Simulation summary

crystal & symmetry & theory & remark & result \\
\hline
Co$_{2}$In$_{3}$ intermetallic & P$\bar{3}$m1, #164 & DFT (r2SCAN) & - & cell volume (Z = 1) 89.44 Å³ \\
Ir$_{6}$PbGe$_{5}$ (iridium lead germanide) & R32, #155 & DFT (r2SCAN) & - & conventional cell volume (hexagonal axes, 36 atoms) 590.6 Å³ \\
AgZrS2 & R3m & DFT (PBEsol) & - & cell volume (hexagonal axes, 12 atoms) 224.9 Å³ \\
NaPa$_{2}$WO$_{8}$ (sodium protactinium tungsten oxide) & Cmmm, #65 & DFT (r2SCAN) & - & cell volume 337.0 Å³; number of formula units Z 2; volume per atom 14.04 Å³ \\
B2 MnPt & Pm-3m & DFT (PBEsol) & not the ground state & unit cell volume 29.11 Å³; number of atoms in the cell 2; volume per atom 14.56 Å³ \\
Cd$_{4}$SeTe$_{3}$ & Pmm2, #25 & bond-order (force field) & - & unit cell volume 258.3 Å³; number of formula units Z 1 \\
CdZn$_{2}$WAs$_{4}$ (cadmium zinc tungsten arsenide) & I$\bar{4}$2m, #121 & MACE-MPA-0 (machine-learned potential) & - & unit cell volume (16 atoms) 397.8 Å³; volume per atom 24.86 Å³ \\
kyanite (Al2SiO5) & P-1 & PET-MAD-S 1.6 (machine-learned potential) & - & volume of the conventional unit cell 294.1 Å³; number of formula units Z 4 \\
PtCd$_{2}$ intermetallic & Fm$\bar{3}$m, #225 & r2SCAN-L & - & volume of the conventional unit cell (Z = 4) 267.8 Å³ \\
Sr2LuRhO6 & P21/c & DFT (r2SCAN) & - & unit cell volume 265.2 Å³; number of atoms in the cell 20 \\
In2GaAlSb4 & P-4m2 & DFT (PBEsol) & - & unit cell volume (8 atoms) 252.4 Å³; volume per atom 31.55 Å³ \\
Zn$_{5}$Ir$_{6}$Al intermetallic & Immm, #71 & DFT (PBEsol) & - & volume of the unit cell 320.9 Å³; number of atoms in the cell 24; volume per atom 13.37 Å³ \\